SevenNet-0+D3(BJ) (machine-learned potential) gives LaInOSe2 in Aem2 a unit-cell volume (20 atoms) of 447.5 Å³.